Calculated properties

ScVO3 (Pnma), start: r²SCAN / spin-polarised G0W0 from r²SCAN (with PBEsol+U's spin-orbit coupling added) / conduction band edge spin splitting (r2SCAN+G0W0 with SOC) 0.99 eV / energy of the lowest unoccupied d level above the conduction band minimum (G0W0 on r2SCAN, with SOC) 0.00 eV